We ran DFT (r2SCAN) on LaIrZn [Pnma] and found that its conventional cell volume is 248.3 Å³, its number of atoms in the cell is 12 and its volume per atom is 20.69 Å³.
When LaNiAs2 [No. 129] is calculated with DFT (r2SCAN), the volume of the conventional unit cell (Z = 2) is 163.7 Å³.
We ran r2SCAN+rVV10 on chalcopyrite magnesium germanium arsenide and found that its unit cell volume (Z = 4) is 390.7 Å³ and its volume per atom is 24.42 Å³.
When SrSbSe2F [No. 129] is calculated with vdW-DF-cx, the unit cell volume is 237.5 Å³, the number of atoms in the cell is 10 and the volume per atom is 23.75 Å³.
When LaCuO3 [No. 167] is calculated with MACE-MPA-0 (machine-learned potential), the volume of the conventional unit cell (hexagonal axes, Z = 6) is 355.1 Å³.
We ran DFT (PBEsol) on Pd2SiGe5P4 [No. 1] and found that its cell volume V is 217.8 Å³ and its number of formula units Z is 1.
When TiSnS4 [No. 10] is calculated with rev-vdW-DF2, the volume of the conventional unit cell is 126.5 Å³ and the number of formula units Z is 1.
We ran r2SCAN0 on CsLiF2 [No. 46] and found that its unit cell volume is 275.7 Å³ and its number of formula units Z is 4.
We ran r2SCAN+rVV10 on PbSc2ZrS6 [C2/m] and found that its unit cell volume is 487.6 Å³, its number of formula units Z is 2 and its volume per atom is 24.38 Å³.
When Sc6Al2O [No. 225] is calculated with BEEF-vdW, the conventional cell volume is 690.5 Å³ and the number of formula units Z is 4.
When Pd4Ag [No. 71] is calculated with DFT (r2SCAN), the cell volume V is 153.5 Å³ and the number of formula units Z is 2.
When La3CrAl3Ge2 [No. 189] is calculated with DFT (r2SCAN), the cell volume V (Z = 1) is 205.4 Å³.
When PbNiBO4 [Ccc2] is calculated with PBE+U, the unit cell volume is 835.5 Å³ and the number of atoms in the cell is 56.
We ran MACE-MPA-0+D3(BJ) (machine-learned potential) on CdBe4Se5 [No. 119] and found that its unit cell volume (Z = 2) is 378.9 Å³.
We ran r2SCAN+rVV10 on C27H29NO6S [No. 1] and found that its unit-cell volume (64 atoms) is 574.7 Å³ and its volume per atom is 8.980 Å³.
We ran DFT (PBEsol) on Na2NiO2 [No. 71] and found that its conventional cell volume is 121.4 Å³ and its number of atoms in the cell is 10.